Calculated properties

IrAg (R-3m)
functional: DFT-PBEsol
magnetic moment: 0.00 μB/formula unit

CoN₄VY₂ (P2₁/c, monoclinic)
functional: DFT-r2SCAN
magnetic moment: 2.02 μB/formula unit

As₄Be₂SiSn (P222₁, orthorhombic)
functional: r2SCAN+rVV10
magnetic moment: 0.00 μB/formula unit

PtRu₃Ti₄ (Pmmm, orthorhombic)
functional: DFT-r2SCAN
magnetic moment: 0.00 μB/formula unit

As₃K₇ (P6₃/mmc, hexagonal)
functional: DFT-HSE06
magnetic moment: 0.00 μB/formula unit

NaAlPH (P3m1)
functional: r2SCAN+rVV10
magnetic moment: 0.00 μB/formula unit

NaO₄Re (P4/nbm, tetragonal)
functional: DFT-r2SCAN
magnetic moment: 0.00 μB/formula unit

C14 Fe₂Nb
functional: vdW-DF-cx
magnetic moment: 0.41 μB/formula unit

CoCu₈IrNi₂ (I4/mmm, tetragonal)
functional: DFT-PBEsol
remark: another spin order may be lower
magnetic moment: 2.29 μB/formula unit

spinel MnO₂
functional: r2SCAN+U
magnetic moment: 3.0 μB/formula unit

Br₆Hg₂RbTl (P2₁/m, monoclinic)
functional: r2SCAN+rVV10
magnetic moment: 0.00 μB/formula unit

Ca₄H₁₂LiRh₃ (Im3̄m, cubic)
functional: DFT-r2SCAN
magnetic moment: 0.00 μB/formula unit

NpSe4Br6 (P-1)
functional: r2SCAN+rVV10
magnetic moment: 3.00 μB/formula unit

K2Ag2F9 (C2/m)
functional: r2SCAN+rVV10
remark: the magnetic order is undecided
magnetic moment: 0.00 μB/formula unit

Ag₃Ca₂La (Cmmm, orthorhombic)
functional: DFT-r2SCAN
magnetic moment: 0.00 μB/formula unit

Al₅CuNd₃ (P6̄2m, hexagonal)
functional: DFT-r2SCAN
remark: 4f moments left out
magnetic moment: 0.00 μB/formula unit

AlCr₄S₈Zn (F4̄3m, cubic)
functional: DFT-r2SCAN
magnetic moment: 12.63 μB/formula unit

Co₂GeTi (F4̄3m, cubic)
functional: DFT-r2SCAN
magnetic moment: 0.00 μB/formula unit

Cu₂LiP (P3̄m1, trigonal)
functional: DFT-r2SCAN
magnetic moment: 0.00 μB/formula unit

AuNi (P4/nmm, tetragonal)
functional: PBEsol+SOC
remark: doubtful: the k-mesh, or the interpolation on it, may be too coarse
magnetic moment: 0.43 μB/formula unit

MoPd₃Ti₄ (P4/mmm, tetragonal)
functional: DFT-r2SCAN
magnetic moment: 0.00 μB/formula unit

Ag₆BCa₂ (Fm3̄m, cubic)
functional: DFT-PBEsol
magnetic moment: 0.00 μB/formula unit

O₇PbW₂ (Cmc2₁, orthorhombic)
functional: HSE06+D3
magnetic moment: 0.00 μB/formula unit

MoN₂ (P6̄m2, hexagonal)
functional: DFT-r2SCAN
magnetic moment: 0.00 μB/formula unit